Simulation summary

r²SCAN+rVV10 gives C6H4Cl2N2NiO [P2/c] (at 300 K) an isochoric heat capacity of 1.72 MJ/(m³ K).

r²SCAN predicts that NiPt(CN)6 [Fm-3m] (at 300 K) has an isochoric heat capacity of 1.43 MJ/(m³ K).

r²SCAN gives α-gallium phosphate [#152] (evaluated at temperature T = 600 K) an isochoric heat capacity of 2.76 MJ/(m³ K).

r²SCAN gives Na3B3O5(OH)2 [Pnma] (at 300 K) an isochoric heat capacity of 2.38 MJ/(m³ K).

r²SCAN+rVV10 gives GeOSe [P21/c] (at 300 K) an isochoric heat capacity of 1.58 MJ/(m³ K).

r²SCAN predicts that K2Pd(SO4)2 [#2] (evaluated at temperature T = 300 K) has an isochoric heat capacity of 1.71 MJ/(m³ K).